According to r2SCAN, Sc2Nb4Al3C3 (C2/c) has a convex hull distance ΔE_hull of 0.0 meV atom⁻¹, an energy of cohesion of 6.27 eV per atom, a DOS at the Fermi level of 0.53 per eV per atom, an unrenormalized Sommerfeld coefficient γ_0 of 15.0 mJ/(mol K²) and a density of 5.20 g cm⁻³.
According to r2SCAN, orthorhombic CaNi₂Al₅ (Immm, #71) has a convex hull distance ΔE_hull of 24 meV atom⁻¹, an energy of cohesion of 4.18 eV per atom, a DOS at the Fermi level of 0.33 per eV per atom, an unrenormalized Sommerfeld coefficient γ_0 of 6.24 mJ/(mol K²) and a density of 3.65 g cm⁻³.
According to r2SCAN, monoclinic Fe₂Pt₈Au (C2/m, #12) has a convex hull distance ΔE_hull of 57 meV atom⁻¹, an energy of cohesion of 5.47 eV per atom, a DOS at the Fermi level of 0.67 per eV per atom, an unrenormalized Sommerfeld coefficient γ_0 of 17.4 mJ/(mol K²), a density of 18.71 g cm⁻³ and an E_form (SOC) of -0.160 eV per atom.
According to r2SCAN, Mn3Ir5 (Cmmm) has a convex hull distance ΔE_hull of 37 meV atom⁻¹, an energy of cohesion of 5.99 eV per atom, a DOS at the Fermi level of 0.77 per eV per atom, an unrenormalized Sommerfeld coefficient γ_0 of 14.64 mJ/(mol K²), a density of 16.97 g cm⁻³ and an E_form (SOC) of -0.333 eV per atom.
According to PBEsol+DMFT, Sr2NiCuAs2 (P-6m2) has a γ of 7.290 mJ/(mol K²).
At the r2SCAN+rVV10 level, monoclinic Sr₂CaIn₂Bi₄ (C2/m, #12) shows a convex hull distance ΔE_hull of 31 meV atom⁻¹, an energy of cohesion of 3.10 eV per atom, a DOS at the Fermi level of 0.25 per eV per atom, an unrenormalized Sommerfeld coefficient γ_0 of 5.40 mJ/(mol K²), a density of 7.19 g cm⁻³ and an E_form (SOC) of -0.685 eV per atom.
At the r2SCAN level, hexagonal BeS (P6₃mc, #186) shows a phonon entropy S_ph(50 K) of 0.6 J/(mol K), a phonon entropy S_ph(100 K) of 4.6 J/(mol K), a phonon entropy S_ph(200 K) of 17.0 J/(mol K), a phonon entropy S_ph(298 K) of 29.6 J/(mol K), a phonon entropy S_ph(600 K) of 58.8 J/(mol K) and a phonon entropy S_ph(1000 K) of 82.8 J/(mol K). In the lab, BeS (F-43m) shows a standard entropy of 34 J/(mol K) (298 K).
According to r2SCAN, DyBi2O4Br (P4/mmm) has a Cv (T = 50 K) of 52.8 J/(mol K), a Cv (T = 100 K) of 96.8 J/(mol K), a Cv (T = 200 K) of 148.0 J/(mol K), a Cv (T = 298 K) of 171.2 J/(mol K), a Cv (T = 600 K) of 191.2 J/(mol K) and a Cv (T = 1000 K) of 196.8 J/(mol K).
According to r2SCAN, orthorhombic V₁₂GaAs₃ (Pmmm, #47) has a convex hull distance ΔE_hull of 13 meV atom⁻¹, an energy of cohesion of 4.67 eV per atom, a DOS at the Fermi level of 1.01 per eV per atom, an unrenormalized Sommerfeld coefficient γ_0 of 38.1 mJ/(mol K²) and a density of 7.15 g cm⁻³.
According to r2SCAN, tetragonal Ti₂MoGe (P4/mmm, #123) has a convex hull distance ΔE_hull of 70 meV atom⁻¹, an energy of cohesion of 5.20 eV per atom, a DOS at the Fermi level of 0.41 per eV per atom, an unrenormalized Sommerfeld coefficient γ_0 of 3.88 mJ/(mol K²) and a density of 7.13 g cm⁻³.
At the r2SCAN, harmonic level, Mg16Ge7Si8CN32 (Cm) shows a ratio of upper to lower edge energy of the lowest-energy phonon gap with the r2SCAN meta-GGA (taken as 1 if gapless) of 1, a ZPVE (r²SCAN) of 91.9 meV atom⁻¹ and an entropy of lattice vibrations at 298 K at the r2SCAN level of 774 J/(mol K).
At the r2SCAN level, orthorhombic Co₃GeN (Cmcm, #63) shows a convex hull distance ΔE_hull of 123 meV atom⁻¹, an energy of cohesion of 4.51 eV per atom, a DOS at the Fermi level of 0.28 per eV per atom, an unrenormalized Sommerfeld coefficient γ_0 of 3.35 mJ/(mol K²) and a density of 8.51 g cm⁻³.
According to r2SCAN+U+rVV10, tetragonal Cs₃MnCl₅ (I4/mcm, #140) has a Cv (T = 50 K) of 127.8 J/(mol K), a Cv (T = 100 K) of 179.1 J/(mol K), a Cv (T = 200 K) of 208.8 J/(mol K), a Cv (T = 298 K) of 216.9 J/(mol K), a Cv (T = 600 K) of 222.3 J/(mol K) and a Cv (T = 1000 K) of 224.1 J/(mol K).
At the r2SCAN+rVV10 level, amorphous Ge50Si11Sb9S30 (remark: a learned potential made the glass) shows a vibrational entropy at room temperature of 3.90 k_B per atom and a zero-point energy (ZPE) of 38.1 meV atom⁻¹.
According to r2SCAN+U, orthorhombic MgNiPdO₄ (Imma, #74) has a phonon entropy S_ph(50 K) of 4.2 J/(mol K), a phonon entropy S_ph(100 K) of 20.3 J/(mol K), a phonon entropy S_ph(200 K) of 66.5 J/(mol K), a phonon entropy S_ph(298 K) of 112.0 J/(mol K), a phonon entropy S_ph(600 K) of 214.9 J/(mol K) and a phonon entropy S_ph(1000 K) of 299.6 J/(mol K).
According to r2SCAN+rVV10, InTeS2 (R-3m) has a convex hull distance ΔE_hull of 86 meV atom⁻¹, an energy of cohesion of 3.22 eV per atom, a DOS at the Fermi level of 0.33 per eV per atom, an unrenormalized Sommerfeld coefficient γ_0 of 3.12 mJ/(mol K²), a density of 5.06 g cm⁻³ and an E_form (SOC) of -0.401 eV per atom.
At the PBEsol+DMFT level, tetragonal V₂In (I4/mmm, #139) shows a γ of 7.008 mJ/(mol K²).
According to r2SCAN, tetragonal Mg₂Ga₂Sn (P4/mbm, #127) has a convex hull distance ΔE_hull of 116 meV atom⁻¹, an energy of cohesion of 2.53 eV per atom, a DOS at the Fermi level of 0.35 per eV per atom, an unrenormalized Sommerfeld coefficient γ_0 of 4.10 mJ/(mol K²), a density of 5.00 g cm⁻³ and an E_form (SOC) of -0.054 eV per atom.
At the r2SCAN level, SrCaLa2Pt (P4/mmm) shows a convex hull distance ΔE_hull of 82 meV atom⁻¹, an energy of cohesion of 3.96 eV per atom, a DOS at the Fermi level of 1.00 per eV per atom, an unrenormalized Sommerfeld coefficient γ_0 of 11.75 mJ/(mol K²), a density of 5.07 g cm⁻³ and an E_form (SOC) of -0.465 eV per atom.
According to PBEsol+DMFT, rhombohedral Ni₂Cu₃ (R3̄m, #166) has a γ of 14.820 mJ/(mol K²).
At the PBEsol+DMFT level, tetragonal CaCoAuSi₂ (I4̄m2, #119) shows a γ of 20.690 mJ/(mol K²).
At the r2SCAN level, rhombohedral Ca₃PdAu₈ (R3m, #160) shows a convex hull distance ΔE_hull of 68 meV atom⁻¹, an energy of cohesion of 3.71 eV per atom, a DOS at the Fermi level of 0.36 per eV per atom, an unrenormalized Sommerfeld coefficient γ_0 of 10.2 mJ/(mol K²), a density of 12.29 g cm⁻³ and an E_form (SOC) of -0.583 eV per atom.
At the harmonic phonons (r2SCAN, with PBEsol+U's Born charges) level, Zn2NiTi3O9 (P-3) shows a ratio of upper to lower edge energy of the lowest-energy phonon gap with the r2SCAN meta-GGA (taken as 1 if gapless) of 1, a ZPVE (r²SCAN) of 68.1 meV atom⁻¹, an entropy of lattice vibrations at 298 K at the r2SCAN level of 266 J/(mol K), a harmonic heat capacity C_V at 298 K (r2SCAN) of 285 J/(mol K) and a volumetric heat capacity at 298 K in the harmonic approximation (r2SCAN) of 3.09 MJ/(m³·K).
According to PBEsol+DMFT, tetragonal Lu₂IrCo (P4/mmm, #123) (P = 5 GPa) has a γ of 9.636 mJ/(mol K²).